Calculated properties

r2SCAN+U gives CeNiPuO6 (P-31c) an E_hull of 100 meV per atom and a calculated density of 7.46 g cm⁻³. r2SCAN+rVV10 predicts that C4H16Fe3N4Se4 (C2/c, #15) has an E_hull of 52 meV per atom, an E_coh of 3.92 eV/atom and a calculated density of 3.03 g cm⁻³. r2SCAN+rVV10 predicts that Au1 Cs2 P1 S4 (Pbcm, #57) has an E_hull of 0.0 meV per atom, an E_coh of 3.59 eV/atom, a calculated density of 4.27 g cm⁻³ and a SOC-corrected formation energy of -0.934 eV/atom. r2SCAN+rVV10 gives C4H7N5O2 (P21/c, #14) an E_hull of 224 meV per atom, an E_coh of 4.53 eV/atom and a calculated density of 1.65 g cm⁻³. DFT-r2SCAN gives O7 Pr2 Sc2 Sr1 (I4/mmm, #139) (remark: 4f levels left out) an E_hull of 49 meV per atom and a calculated density of 5.63 g cm⁻³. DFT-r2SCAN predicts that Cu3 Li3 S8 Ta2 (I222, #23) has an E_hull of 35 meV per atom, an E_coh of 4.52 eV/atom, a calculated density of 3.92 g cm⁻³ and a SOC-corrected formation energy of -1.018 eV/atom. r2SCAN+U predicts that Ce1 Np3 O8 (Cmmm, #65) has an E_hull of 0.0 meV per atom and a calculated density of 10.11 g cm⁻³. r2SCAN+U gives Mn1 O7 P2 (P21/c, #14) an E_hull of 0.0 meV per atom and a calculated density of 3.31 g cm⁻³.